Computed values

Within PBEsol+SOC, HfFe2Al (Fm-3m) (remark: other calculations of this phase find no net moment) is found to have a total magnetic moment of 0.88 μB/formula unit. SiBCP (Pmm2) was studied in r2SCAN+rVV10, where its total magnetic moment equals 0.00 μB/formula unit.